When Sr₂ZnAl (space group R3m, #160) is calculated with r²SCAN+rVV10, the E_above_hull is 18 meV/atom, the cohesive energy Ec is 2.53 eV atom⁻¹, the DOS at EF is 0.83 per eV per atom, the bare Sommerfeld coefficient is 7.84 mJ/(mol K²) and the density is 3.16 g/cm3.

When LaTi4S8 (space group R-3m) is calculated with DFT-r2SCAN, the E_above_hull is 13 meV/atom, the cohesive energy Ec is 5.33 eV atom⁻¹, the DOS at EF is 0.52 per eV per atom, the bare Sommerfeld coefficient is 15.9 mJ/(mol K²) and the density is 3.45 g/cm3.

When YCd₂ (space group P6/mmm, #191) is calculated with DFT-r2SCAN, the E_above_hull is 0.0 meV/atom, the cohesive energy Ec is 2.47 eV atom⁻¹, the DOS at EF is 0.61 per eV per atom, the bare Sommerfeld coefficient is 4.32 mJ/(mol K²) and the density is 7.14 g/cm3.

We ran DFT-r2SCAN on DyNiSi₂ (space group Cmcm, #63) and found that its E_above_hull is 0.0 meV/atom, its DOS at EF is 0.34 per eV per atom, its bare Sommerfeld coefficient is 3.20 mJ/(mol K²) and its density is 7.19 g/cm3.

We ran DFT-r2SCAN on Sc₃Zn (space group Immm, #71) and found that its E_above_hull is 46 meV/atom, its cohesive energy Ec is 3.56 eV atom⁻¹, its DOS at EF is 0.76 per eV per atom, its bare Sommerfeld coefficient is 7.16 mJ/(mol K²) and its density is 3.86 g/cm3.

We ran DFT-r2SCAN on Ta₂Se₃ (space group C2/m, #12) and found that its E_above_hull is 12 meV/atom, its cohesive energy Ec is 5.56 eV atom⁻¹, its DOS at EF is 0.33 per eV per atom, its bare Sommerfeld coefficient is 3.85 mJ/(mol K²), its density is 9.66 g/cm3 and its SOC-corrected formation energy is -0.857 eV atom⁻¹. Experimentally, Ta2Se3 (Mo2S3 type, P21/m) has a density of 10.04 g/cm³ (X-ray density, X-ray diffraction).

We ran DFT-r2SCAN on Ba₃RhC₄ (space group C2/m, #12) and found that its E_above_hull is 0.0 meV/atom, its cohesive energy Ec is 5.48 eV atom⁻¹, its DOS at EF is 0.41 per eV per atom, its bare Sommerfeld coefficient is 7.68 mJ/(mol K²) and its density is 5.36 g/cm3.

We ran DFT-r2SCAN on CaEu₃N₂H₂ (space group Cm, #8) and found that its E_above_hull is 11 meV/atom, its cohesive energy Ec is 3.79 eV atom⁻¹, its DOS at EF is 0.50 per eV per atom, its bare Sommerfeld coefficient is 9.36 mJ/(mol K²) and its density is 6.43 g/cm3.

We ran DFT-r2SCAN on Y₂MnIr₂ (space group Immm, #71) and found that its E_above_hull is 0.0 meV/atom, its cohesive energy Ec is 5.93 eV atom⁻¹, its DOS at EF is 0.64 per eV per atom, its bare Sommerfeld coefficient is 7.55 mJ/(mol K²), its density is 10.1 g/cm3 and its SOC-corrected formation energy is -0.783 eV atom⁻¹.

We ran DFT-r2SCAN on Ba₂Ga₄AlGe₃ (space group P4̄m2, #115) and found that its E_above_hull is 102 meV/atom, its cohesive energy Ec is 3.46 eV atom⁻¹, its DOS at EF is 0.32 per eV per atom, its bare Sommerfeld coefficient is 7.5 mJ/(mol K²) and its density is 5.77 g/cm3.

We ran r²SCAN+rVV10 on CaAgSb (space group P63/mmc) and found that its E_above_hull is 26 meV/atom, its cohesive energy Ec is 3.51 eV atom⁻¹, its DOS at EF is 0.02 per eV per atom, its bare Sommerfeld coefficient is 0.15 mJ/(mol K²), its density is 5.91 g/cm3 and its SOC-corrected formation energy is -0.779 eV atom⁻¹.

We ran DFT-r2SCAN on ScZr5P6 (space group C2/m) and found that its E_above_hull is 28 meV/atom, its cohesive energy Ec is 5.96 eV atom⁻¹, its DOS at EF is 0.41 per eV per atom, its bare Sommerfeld coefficient is 11.5 mJ/(mol K²) and its density is 5.13 g/cm3.

When Ca2Rh3PdSb4 (space group P-4m2) is calculated with DFT-r2SCAN, the E_above_hull is 62 meV/atom, the cohesive energy Ec is 4.21 eV atom⁻¹, the DOS at EF is 0.51 per eV per atom, the bare Sommerfeld coefficient is 12.0 mJ/(mol K²), the density is 7.54 g/cm3 and the SOC-corrected formation energy is -0.731 eV atom⁻¹.

We ran DFT-r2SCAN on Ti₅ZnSb₂ (space group I4/mcm, #140) and found that its E_above_hull is 0.0 meV/atom, its cohesive energy Ec is 4.25 eV atom⁻¹, its DOS at EF is 0.69 per eV per atom, its bare Sommerfeld coefficient is 13.04 mJ/(mol K²), its density is 6.48 g/cm3 and its SOC-corrected formation energy is -0.502 eV atom⁻¹.

We ran DFT-r2SCAN on La5Ni2Si (space group I4/mcm) and found that its E_above_hull is 38 meV/atom, its cohesive energy Ec is 4.56 eV atom⁻¹, its DOS at EF is 0.73 per eV per atom, its bare Sommerfeld coefficient is 13.68 mJ/(mol K²) and its density is 6.60 g/cm3.

We ran DFT-r2SCAN on Cu2Ag3 (space group C2/m) and found that its E_above_hull is 58 meV/atom, its cohesive energy Ec is 3.22 eV atom⁻¹, its DOS at EF is 0.28 per eV per atom, its bare Sommerfeld coefficient is 3.35 mJ/(mol K²) and its density is 10 g/cm3.

When VCoIrAl (space group F-43m) is calculated with DFT-r2SCAN, the E_above_hull is 0.0 meV/atom, the cohesive energy Ec is 5.70 eV atom⁻¹, the DOS at EF is 0.25 per eV per atom, the bare Sommerfeld coefficient is 2.36 mJ/(mol K²), the density is 10.56 g/cm3 and the SOC-corrected formation energy is -0.665 eV atom⁻¹.

We ran r²SCAN+U on K₃SrCe₂O₆ (space group C2/m, #12) and found that its E_above_hull is 0.0 meV/atom, its DOS at EF is 0.70 per eV per atom, its bare Sommerfeld coefficient is 19.8 mJ/(mol K²) and its density is 4.55 g/cm3.

We ran DFT-r2SCAN on MgZr₃Ti (space group C2/m, #12) and found that its E_above_hull is 57 meV/atom, its cohesive energy Ec is 4.65 eV atom⁻¹, its DOS at EF is 0.83 per eV per atom, its bare Sommerfeld coefficient is 9.85 mJ/(mol K²) and its density is 5.25 g/cm3.

We ran DFT-r2SCAN on YIrCu₄ (space group F4̄3m, #216) and found that its E_above_hull is 95 meV/atom, its cohesive energy Ec is 4.69 eV atom⁻¹, its DOS at EF is 0.68 per eV per atom, its bare Sommerfeld coefficient is 9.60 mJ/(mol K²), its density is 10.53 g/cm3 and its SOC-corrected formation energy is -0.215 eV atom⁻¹.

When Sr₂MgGa₄Al₃ (space group P4̄m2, #115) is calculated with DFT-r2SCAN, the E_above_hull is 23 meV/atom, the cohesive energy Ec is 3.16 eV atom⁻¹, the DOS at EF is 0.22 per eV per atom, the bare Sommerfeld coefficient is 5.3 mJ/(mol K²) and the density is 4.26 g/cm3.

When BaSr₄Pd₂ (space group Ima2, #46) is calculated with DFT-r2SCAN, the E_above_hull is 68 meV/atom, the cohesive energy Ec is 2.83 eV atom⁻¹, the DOS at EF is 0.62 per eV per atom, the bare Sommerfeld coefficient is 10.22 mJ/(mol K²) and the density is 4.02 g/cm3.

We ran DFT-r2SCAN on NiPtIn4 (space group P4/mmm) and found that its E_above_hull is 13 meV/atom, its cohesive energy Ec is 3.71 eV atom⁻¹, its DOS at EF is 0.40 per eV per atom, its bare Sommerfeld coefficient is 5.58 mJ/(mol K²), its density is 9.52 g/cm3 and its SOC-corrected formation energy is -0.380 eV atom⁻¹.

We ran r²SCAN+U on Ba₂NiSbO₆ (space group Fm3̄m, #225) and found that its E_above_hull is 66 meV/atom, its DOS at EF is 0.52 per eV per atom, its bare Sommerfeld coefficient is 12.3 mJ/(mol K²), its density is 6.89 g/cm3 and its SOC-corrected formation energy is -2.159 eV atom⁻¹.